{"formula": "Si (110)/Mo3Si interface, with Li segregation", "xc": "r²SCAN", "interface energy per unit area [J/m²]": 1.05}